When Ba5Mg (Cmmm) is calculated with PET-OMat-S (machine-learned potential), the G_H is 6.00 GPa, the Young's modulus (Voigt–Reuss–Hill average) is 14.87 GPa, the relative energy E_rel (reference: C2/m structure) is 30.89 meV/atom, the Poisson's ratio ν_H in the Hill approximation is 0.238, the polycrystalline longitudinal sound velocity is 2.207 km s⁻¹ and the isotropic aggregate V_S is 1.294 km s⁻¹.

When Cd3Mg2SSe4 (R3m) is calculated with SevenNet-l3i5 (machine-learned potential), the G_H is 16.45 GPa, the Young's modulus (Voigt–Reuss–Hill average) is 44.11 GPa, the elastic constant C11 is 73.03 GPa, the elastic constant C12 is 35.37 GPa, the elastic constant C13 is 30.78 GPa and the elastic constant C33 is 75.63 GPa.